First-principles data

Formula  Symmetry  Case  Method  Remark  Result
calcium magnesium antimonide (CaMg<sub>5</sub>Sb<sub>4</sub>)  No. 164  partner: Mg(0001), face: (0 0 1)  a learned potential, on a structure that it relaxed and DFT didn't  -  work of adhesion to Mg(0001) by a learned potential, on a structure that it relaxed and DFT didn't 0.58 J/m²; wetting ratio with Mg(0001) by a learned potential, on a structure that it relaxed and DFT didn't 0.446; energy of the interface with Mg(0001) by a learned potential, on a structure that it relaxed and DFT didn't 0.55 J/m²
Ca2RhCuGa  Imm2  -  LDA (VWN)  -  density of states within about 0.2 eV of the Fermi level 0.501 states/eV per atom
anatase TiO<sub>2</sub>  No. 141  H–vacancy complex (H<sub>i</sub>–V<sub>O</sub>)  hybrid DFT (HSE06)  shallow levels aren't counted  highest stable charge 3 e
Y<sub>3</sub>Pt<sub>3</sub>Al intermetallic  No. 63  -  DFT (r2SCAN)  -  resistivity times mean free path along worst axis 37.3 ×10⁻¹⁶ Ω m²